- TaGa2AsO8 (Cmmm, orthorhombic), biaxially strained by -3.6% in the (010) plane: r²SCAN lattice parameter a 6.074 Å, b-axis lattice constant 6.683 Å, c lattice constant 5.733 Å, theoretical density 7.468 g/cm³, ⟨d_NN⟩ 1.838 Å, minimum first-shell coordination distance d_min of As 1.778 Å
- MgYGe (I4/mmm), Sn substituting for Ge, 1 in 10: r²SCAN lattice parameter a 4.205 Å, c lattice constant 15.33 Å, average distance from the dopant site to its 9 nearest neighbors 3.047 Å, relative change in volume per atom 1.536 %